Compound & Symmetry & Method & Remark & Magnetic moment [μB/formula unit] \\
\hline
tetragonal PtCo2V & P4/mmm & DFT (PBEsol) & - & 0.74 \\
Ag2CdGeTe3Se & P1 & r2SCAN meta-GGA & - & 0.00 \\
monoclinic Al3InO6 & C2/c & r2SCAN meta-GGA & - & 0.00 \\
orthorhombic Ga2ZnGeN4 & Pmn21 & r2SCAN meta-GGA & - & 0.00 \\
Hf5ZrN5 & C2/m & r2SCAN meta-GGA & - & 0.00 \\
trigonal Al6HgZr6C9Sb2 & P-3m1 & r2SCAN+rVV10 & - & 0.00 \\
Ba3Fe2O8 & C2/m & r2SCAN+U & - & 0.00 \\
Lu5ScGa10O24 & C2 & r2SCAN meta-GGA & - & 0.00 \\
tetragonal C4H12Cl2CoN20 & P4nc & PBEsol+SOC & other calculations of this phase find no net moment & 1.00 \\
monoclinic TiHf2ScN4 & P2/m & r2SCAN meta-GGA & - & 0.00 \\
tetragonal AlNi15Co4 & P4/mmm & r2SCAN meta-GGA & - & 17.95 \\
HoNi2B2C & I4/mmm & HSE06 hybrid DFT & another spin order may be lower & 4.46 \\